Computed values

Q: What does HSE12s+SOC give for the (110) SnSeTe surface [C2/m, No. 12] (slab thickness = 3.8 Å)?
A: The theoretical lowest direct band-gap energy E_dir is 2.047 eV.

Task: estimate the DFT (r2SCAN) result for the (10-10) Li3LaAs2 surface [P-3m1, No. 164] (slab thickness = 18.7 Å).
Answer: theoretical lowest direct band-gap energy E_dir 0.750 eV

Q: What does WC give for zinc-blende Si0.5Ge0.5 (under an applied pressure of 6 GPa)?
A: The theoretical lowest direct band-gap energy E_dir is 2.213 eV.

Q: What does DSH give for ZrSe2O6 [P-3m1, No. 164] ((0001) biaxial strain, ε = +3%)?
A: The theoretical lowest direct band-gap energy E_dir is 6.716 eV.

Q: What does DD-RSH-CAM give for MgHgS2 [R-3m] (at 4 GPa)?
A: The theoretical lowest direct band-gap energy E_dir is 3.145 eV.

Task: estimate the DFT (r2SCAN) result for LaInS2 [R-3m, No. 166] ((0001) biaxial strain, ε = -3%).
Answer: theoretical lowest direct band-gap energy E_dir 2.090 eV

Task: estimate the GW (G0W0@r2SCAN) result for the (100) InAl2As3 surface [Pmn2_1, No. 31] (slab thickness = 4.1 Å).
Answer: theoretical lowest direct band-gap energy E_dir 3.438 eV

Q: What does DFT (PBEsol) give for SrCdS2O8 [R-3, No. 148] (using the SrMgS2O8 cell parameters)?
A: The theoretical lowest direct band-gap energy E_dir is 5.036 eV.